crystal, symmetry, method, result
triclinic GaTeH, #1, r2SCAN+D3(BJ), conventional cell volume 152.8 Å³; number of formula units Z 2
trigonal ordered Na0.5Li2.5P, #156, PET-OMAD-S (machine-learned potential), unit cell volume (8 atoms) 126.8 Å³
titanite-type CaGe2O5, #15, r2SCAN+rVV10, cell volume (32 atoms) 361.0 Å³
Ca5Sn2P6, Pbam, r²SCAN, unit cell volume (Z = 2) 620.9 Å³
hexagonal diamond (carbon), -, r²SCAN, cell volume (4 atoms) 22.62 Å³; volume per atom 5.656 Å³
rhombohedral TlMgGaO4 (thallium magnesium gallium oxide), #160, r²SCAN, "unit cell volume (hexagonal axes, Z = 3) 256.2 Å³; volume per atom 12.20 Å³"
Mg(HSeO3)2, P21/c, r²SCAN, cell volume V 265.5 Å³; number of atoms in the cell 22
monoclinic SrCuTeF, #11, r²SCAN, conventional cell volume 165.7 Å³; number of formula units Z 2
monoclinic Mg8PdCu2 intermetallic, #12, r²SCAN, volume of the conventional unit cell 407.9 Å³; number of atoms in the cell 22
rhombohedral MgNi4Ga3 intermetallic, #166, r²SCAN, unit-cell volume (hexagonal axes) 294.3 Å³; number of formula units Z 3
Ba4TiAs4, P-43n, HSEsol, volume of the conventional unit cell (Z = 8) 2390 Å³; volume per atom 33.20 Å³
Sr3CaV4O12, P2/m, r2SCAN+U, volume of the conventional unit cell (20 atoms) 226.8 Å³